DFT results

ErTl (space group Pm-3m, cubic) by HLE17 (remark: other calculations of this phase find no net moment) -> magnetic moment 2.31 μB/formula unit
NiAu2(CN)8·8H2O (space group P-1, triclinic) by r²SCAN+rVV10 -> magnetic moment 2.00 μB/formula unit
BiCrSe2 (space group R-3m, rhombohedral) by r²SCAN+rVV10 -> magnetic moment 0.00 μB/formula unit
WO2Cl (space group C2/m, monoclinic) by r²SCAN -> magnetic moment 0.00 μB/formula unit